formula & symmetry & theory & magnetic ions' share of the states at the poorer edge of the gap by DMFT, taken as 0 if there is no gap or a wide band sets it [%] & electronic heat capacity coefficient by DMFT [mJ/(mol K²)] \\
\hline
ZrCoSi & Pnma, #62 & PBEsol+DMFT at 600 K with a fixed double counting & 0.00 & 6.87 \\